Simulation summary

## LaFeO₂(O₂) (P-1, #2)
r2SCAN+U shifted to the HSE06 gap results
n(589 nm) at 29° from the b axis: 2.01
n(589 nm) nearly ⊥ ab: 2.21
refractive index at 589 nm for light polarized at 53° to a: 2.28

## BaSn₂O₃ (Cmcm, #63)
r2SCAN shifted to the HSE06 gap results
refractive index na at 589 nm: 2.60
nb(589 nm): 2.34
index of refraction for c-polarized light (589 nm): 2.62